compound & symmetry & method & remark & result \\
\hline
Sr2Cu2SSeF2 & P4mm & SevenNet-l3i5 (machine-learned potential) & - & unit cell volume (8 atoms) 143.3 Å³ \\
gamma′-Ni3Ga & - & PBEsol & - & unit cell volume 44.00 Å³; number of atoms in the cell 4 \\
KCuMo2O8 & C2/m & r2SCAN & - & unit cell volume 402.5 Å³; number of atoms in the cell 24; volume per atom 16.77 Å³ \\
VNiP & Pnma & r2SCAN & - & unit cell volume 139.9 Å³; number of atoms in the cell 12 \\
Ag5Sn & Amm2 & r2SCAN & - & unit cell volume (12 atoms) 221.7 Å³; volume per atom 18.47 Å³ \\
Al2Te2S3 & C2/m & PBEsol+D3 & doubtful: it relaxed to a cell whose proportions differ from the given one's by over 8% & unit cell volume 340.3 Å³; number of atoms in the cell 14; volume per atom 24.30 Å³ \\
La4CuN & Pmmn & r2SCAN & - & unit cell volume 356.6 Å³; number of formula units Z 2 \\
WMo & R-3m & LDA & - & unit cell volume (hexagonal axes, 6 atoms) 93.38 Å³ \\
Ga5AlN6 & P3m1 & PBE & - & unit cell volume 138.8 Å³; number of formula units Z 1 \\
Ba2SrLaO4 & C2/m & PBEsol & - & unit cell volume (Z = 2) 294.2 Å³ \\
La6CAs2 & P2_1/c & r2SCAN+rVV10 & - & unit cell volume (18 atoms) 518.6 Å³; volume per atom 28.81 Å³ \\
Cd6ZnSeTe6 & Cm & Stillinger-Weber (force field) & - & unit cell volume (Z = 2) 901.2 Å³ \\